Ti2ZrS4Se2 in P3m1 by rVV10 → conventional cell volume 195.4 Å³, number of atoms in the cell 9
K2LiLaP2 in P-4m2 by r2SCAN meta-GGA → conventional cell volume (Z = 1) 176.2 Å³
Al3 Pb1 Pd4 in R3 by r2SCAN meta-GGA → conventional cell volume (hexagonal axes, 24 atoms) 383.6 Å³, volume per atom 15.98 Å³
Nb1 Sb4 V1 in Cm by GGA-PBEsol → conventional cell volume (12 atoms) 254.8 Å³
Mg4TeSe3 in Cm by DFT-LDA → conventional cell volume 431.0 Å³, number of atoms in the cell 16, volume per atom 26.94 Å³
Ag3 As2 Rb3 in R-3m by r²SCAN+rVV10 → conventional cell volume (hexagonal axes, 24 atoms) 699.6 Å³
Al1 Bi1 La2 O6 in I4/m by r2SCAN meta-GGA → conventional cell volume (Z = 2) 272.3 Å³
Bi2 Cd1 Li2 Mg1 in P-4m2 by GGA-PBEsol → conventional cell volume 155.8 Å³, number of formula units Z 1
Ba2InNbO6 in P4/mmm by PET-MAD-S 1.6 (machine-learned potential) → conventional cell volume (10 atoms) 144.4 Å³, volume per atom 14.44 Å³
L12 scandium trialuminide by vdW-DF-cx → conventional cell volume 68.91 Å³, number of atoms in the cell 4
Bi1 C3 N6 Y1 in R3c by MACE-MPA-0 (machine-learned potential) → conventional cell volume (hexagonal axes, 66 atoms) 1114 Å³, volume per atom 16.87 Å³
Be23CrO24 in P3m1 by r²SCAN+U → conventional cell volume 341.3 Å³, number of atoms in the cell 48, volume per atom 7.110 Å³